[r2SCAN+rVV10] LiH₂SI in Pmma: unit cell volume = 195.0 Å³, number of formula units Z = 2
[r2SCAN+U] BaNi(CO3)2 in R-3m: conventional cell volume (hexagonal axes, 30 atoms) = 362.4 Å³
[HSE06] PbHfS₃ in R3m: unit-cell volume (hexagonal axes) = 378.4 Å³, number of formula units Z = 3
[PBEsol] K₂AgYb₃S₆ in C2/m: unit cell volume (Z = 2) = 546.0 Å³